Zr2TiGa2 (100) [P4/mbm], 10.5 Å film by PBEsol+DMFT -> electronic specific-heat coefficient γ 25.165 mJ/(mol K²)
RuIr3 [P-6m2] by PBEsol+DMFT -> electronic specific-heat coefficient γ 11.280 mJ/(mol K²)
RuIrCuAl [P4mm] by PBEsol+DMFT -> electronic specific-heat coefficient γ 9.160 mJ/(mol K²)
TiPt5 [Cmmm] by PBEsol+DMFT -> electronic specific-heat coefficient γ 11.844 mJ/(mol K²)